Simulation summary

Compound	Symmetry	System	Method	Result
SnB2TiS6	R-3	ε_biax = +0.5% in the (0001) plane	r2SCAN	elastic strain energy 0.369 meV/atom; mean in-plane normal stress in the tension-positive convention 0.590 GPa
γ-TiAl	P4/mmm	(101) surface	PBEsol	vacuum work function 4.36 eV
Ni6SnSe2	I4mm	(100) surface, t_film = 3.6 Å	r²SCAN+rVV10	vacuum work function 4.61 eV
IrSiS	P21/c	at 600 K	r2SCAN	lattice component of thermal conductivity (κ_l) 14 W m-1 K-1; isotopically pure lattice thermal conductivity 14 W m-1 K-1; phonon thermal conductivity κ_ph in grains of size 100 nm 7.2 W m-1 K-1; lattice component of thermal diffusivity 5.6 mm²/s; C_V/V 2.48 MJ/(m³ K); anharmonic phonon linewidth as a percentage of phonon frequency (weighted by heat capacity) 0.91